Calculated properties

Compound	Space group	Method	Result
CsCoS<sub>2</sub>	Immm	r2SCAN	unit cell volume (Z = 4) 470.5 Å³
Ta5Pt	Cmmm	r2SCAN	unit-cell volume 208.6 Å³; number of formula units Z 2
Rb<sub>5</sub>AuO<sub>2</sub>Te	P4/mmm	r2SCAN	unit cell volume 306.4 Å³; number of formula units Z 1; volume per atom 34.04 Å³
Fe<sub>2</sub>Cu<sub>4</sub>Al<sub>5</sub>In<sub>3</sub>	C2	r2SCAN	conventional cell volume 438.6 Å³; number of atoms in the cell 28
Ba2Co2CrF12	P-1	PBE+U	unit cell volume 239.5 Å³; number of formula units Z 1
Y8CP3S3	R-3m	r2SCAN	conventional cell volume (hexagonal axes, Z = 3) 1026 Å³
B1 BaTe	-	PET-OMat-S+D3(BJ) (machine-learned potential)	unit cell volume (8 atoms) 342.3 Å³
Zr4Os	I4/m	r2SCAN	cell volume V 208.5 Å³; number of formula units Z 2
K2NiF4-type Ba<sub>2</sub>ZrO<sub>4</sub>	-	rigid-ion Morse (force field)	unit-cell volume 238.5 Å³; number of formula units Z 2
CrB-type YSi	-	PET-MAD (a learned potential that was trained on r²SCAN), at its own relaxed structure and not DFT's	conventional cell volume (Z = 4) 173.9 Å³; volume per atom 21.74 Å³
BiSbTe3	Pmc21	MACE-MPA-0 (machine-learned potential)	unit-cell volume 742.4 Å³; number of formula units Z 4
HfGa<sub>2</sub>	Cmcm	HSE06	unit cell volume 215.6 Å³; number of formula units Z 4
Zn3FeInO6	R3m	r²SCAN+U	cell volume (hexagonal axes, 33 atoms) 392.4 Å³; volume per atom 11.89 Å³
Ni<sub>3</sub>Zn	Pm-3m	MACE-MPA-0 (machine-learned potential)	cell volume V 45.86 Å³; number of atoms in the cell 4; volume per atom 11.47 Å³
Hf<sub>4</sub>C<sub>2</sub>O	C2/m	r2SCAN	unit cell volume 194.3 Å³; number of formula units Z 2; volume per atom 13.88 Å³
AuCu3-type YPt<sub>3</sub>	-	PBE	volume of the conventional unit cell (4 atoms) 69.96 Å³
TaNiSi	P-62m	PBEsol	volume of the unit cell (9 atoms) 119.0 Å³; volume per atom 13.22 Å³
Zn<sub>3</sub>S<sub>2</sub>Se	C222	PBE+D4	cell volume (12 atoms) 222.4 Å³; volume per atom 18.53 Å³
Ni<sub>7</sub>Co	R-3m	SevenNet-0 (machine-learned potential)	conventional cell volume (hexagonal axes, Z = 3) 262.6 Å³
Tl<sub>2</sub>Cu<sub>2</sub>SnS<sub>4</sub>	Ibam	optB86b-vdW	volume of the unit cell (Z = 4) 813.2 Å³
CdCo2Sb2P6O24	R-3	PBE	unit cell volume (hexagonal axes, 105 atoms) 1372 Å³
BaRu<sub>2</sub>O<sub>6</sub>	P-31m	r2SCAN	conventional cell volume (9 atoms) 133.0 Å³
Pt<sub>8</sub>Cd	I4/mmm	PET-MAD-S 1.6 (machine-learned potential)	unit-cell volume (Z = 2) 282.4 Å³
La<sub>2</sub>YBC<sub>3</sub>	P4/mmm	r2SCAN	conventional cell volume 121.9 Å³; number of formula units Z 1; volume per atom 17.41 Å³